Calculated properties

- Ga4GeSb2Te (space group I-4), temperature: 900, bands: hse06, carriers: electrons, doping: 19: perturbation theory (r²SCAN) clamped-ion permittivity ε∞ used for AMSET transport calculations 14.5